ScInS2 (space group R-3m) was studied in r2SCAN+rVV10, where its hole mass in the heaviest direction equals 0.67 mₑ, its holes' distance to the next band at their edge equals 1.52 eV, its holes' least distance to the next band, among the states near their edge equals 1.42 eV and its distance from the holes' edge to the other spin's equals 0.00 eV.